crystal	space group	case	functional	remark	variation of the total magnetic moment [μB]
SrMnIrO6	P312	neutral O vacancy, O-rich	r2SCAN+U	-	2
Ag2Cr2O7	#2	neutral V_Cr, site 2i at 0.3 0.66 0.69, Cr-rich	r²SCAN	-	0.0
ZnIn2SnAs4	#121	neutral V_Sn, Sn-rich	r2SCAN+rVV10	ends as As on Sn's site beside a vacancy of As	0.0
H-type La2Si2O7	P-1	neutral Si vacancy, site 2i at 0.23 0.4 0.61, Si-rich	r²SCAN	-	0.0